Crystal  Symmetry  Case  Theory  Result
Fe2Co3Pt2  C2/m, no. 12  -  r2SCAN meta-GGA  g(E_F) 0.53 per eV per atom
Y2PtAg  Fm-3m, no. 225  -  PET-OMAD-S (machine-learned potential)  ΔE_f -0.79 eV per atom
MgGeSb2  I-42d  Sb vacancy, in the growth that favours it most  r2SCAN+rVV10 with HSE06 band edges  charge-state -1 formation energy (E_F at the VB maximum) 2.05 eV; charge-state -2 formation energy (E_F at the VB maximum) 3.02 eV; charge-state -3 formation energy (E_F at the VB maximum) 4.10 eV
Ni2SnO5  C2/c  -  r2SCAN+U+rVV10  volume 10.1 Å3/atom